First-principles data

[DFT-PBEsol] ScIr3B2 (P6/mmm), Mg substituting for Sc, 11.1% Mg (remark: doubtful: the cells may differ in a second way, such as a distortion that only some of them made, so their differences needn't come from the stated change): DOS within ~0.4 eV of E_F = 0.342 states/eV per atom